formula	space group	functional	result
Fe2CoPt5	Pbam	r2SCAN	mean Bader basin volume (Fe) 9.6 Å³; mean Bader basin volume (Co) 10.3 Å³; mean Bader basin volume (Pt) 16.8 Å³
wittichenite-type Cu$_3$SbS$_3$	-	r2SCAN	mean Bader basin volume (Cu) 13.8 Å³; mean Bader basin volume (Sb) 24.0 Å³; mean Bader basin volume (S) 22.8 Å³
Sc$_2$Zr$_4$Ge$_3$C$_3$	No. 15	r2SCAN	mean Bader basin volume (Sc) 10.4 Å³; mean Bader basin volume (Zr) 13.7 Å³; mean Bader basin volume (Ge) 25.7 Å³; mean Bader basin volume (C) 15.7 Å³
Na$_8$TiAs$_4$	No. 227	r2SCAN	mean Bader basin volume (Na) 11.2 Å³; mean Bader basin volume (Ti) 11.9 Å³; mean Bader basin volume (As) 54.8 Å³
Na2MgGeBr6	R3	r2SCAN+rVV10	mean Bader basin volume (Na) 9.5 Å³; mean Bader basin volume (Mg) 6.1 Å³; mean Bader basin volume (Ge) 17.9 Å³; mean Bader basin volume (Br) 38.6 Å³
Rb$_4$H$_3$Cl	No. 65	r2SCAN+rVV10	mean Bader basin volume (Rb) 31.5 Å³; mean Bader basin volume (H) 22.8 Å³; mean Bader basin volume (Cl) 37.7 Å³
Fe3Rh2	I4/mmm	r2SCAN	mean Bader basin volume (Fe) 10.9 Å³; mean Bader basin volume (Rh) 16.4 Å³
C12H38B4N2O6	P-1	r2SCAN+rVV10	mean Bader basin volume (C) 7.3 Å³; mean Bader basin volume (H) 7.3 Å³; mean Bader basin volume (B) 3.1 Å³; mean Bader basin volume (O) 13.0 Å³; mean Bader basin volume (N) 14.5 Å³
Mg$_2$Ga$_4$Ge	No. 139	r2SCAN	mean Bader basin volume (Mg) 6.5 Å³; mean Bader basin volume (Ga) 23.2 Å³; mean Bader basin volume (Ge) 25.9 Å³
Cu2CoSiS4	Pmn21	r2SCAN	mean Bader basin volume (Cu) 13.4 Å³; mean Bader basin volume (Co) 12.8 Å³; mean Bader basin volume (Si) 6.1 Å³; mean Bader basin volume (S) 23.8 Å³
Nb4Al2C	Fd-3m	r2SCAN	mean Bader basin volume (Nb) 16.7 Å³; mean Bader basin volume (Al) 14.2 Å³; mean Bader basin volume (C) 12.4 Å³
PdInTaO$_6$	No. 102	r2SCAN	mean Bader basin volume (Pd) 11.0 Å³; mean Bader basin volume (In) 11.3 Å³; mean Bader basin volume (Ta) 9.1 Å³; mean Bader basin volume (O) 12.4 Å³